Simulation summary

Calculations on cubic GaInPt (No. 216) with N12 yield a PtIn2–PtGa2 mixing energy (Fm-3m endmembers as reference) of 52.91 meV/atom.

Calculations on the fcc Au(110)/monoclinic Ba3As14(010) contact with r²SCAN+rVV10 with HSE06 band edges (remark: this method failed a lab check: a barrier's change between two metals on one substrate) yield an n-SBH of 0.886 eV and a p-SBH of 0.872 eV.

Calculations on triclinic Sm3CBr5 (No. 2) with r²SCAN+rVV10 yield a splitting of the top two valence bands of 1.40 eV.

Calculations on orthorhombic AlGaYLa (No. 38) with r²SCAN yield an unscreened Drude plasma energy of 2.27 eV, a lowest principal unscreened plasma frequency of 1.98 eV, a position of the lowest plasmon resonance of 12.60 eV, a total solar absorptance of an opaque surface of 49 %, a VLT (10 nm film) of 28 % and a hyperbolic window width of 0.00 eV.

With r²SCAN, we obtain for Ca6RuO8 (Fm-3m) a heat capacity per unit mass at constant volume and 298 K of 0.649 kJ/(kg K).

With r²SCAN+rVV10, we obtain for monoclinic CaLiI3 (No. 11) a cell volume per atom of 37.0 Å³ per atom.

With r²SCAN, we obtain for tetragonal AgPd4Y5 (No. 123) (remark: metallic, and in good metals electrons carry most of the heat) a bulk-to-shear modulus ratio of 2.90, a speed of sound (longitudinal) of 4.22 km s⁻¹, a transverse wave speed c_T of 2.05 km s⁻¹, a Debye-averaged speed of sound of 2.31 km s⁻¹, a Debye temperature θ_D of 246 K and a minimum lattice thermal conductivity of 0.59 W/m-K.

With r²SCAN+rVV10, from the elastic constants, we obtain for tetragonal Sn2BeCaAs4 (No. 82) a polycrystalline longitudinal sound velocity of 4.03 km s⁻¹, a v_t (polycrystal) of 1.78 km s⁻¹ and an elastic Debye temperature of 200 K.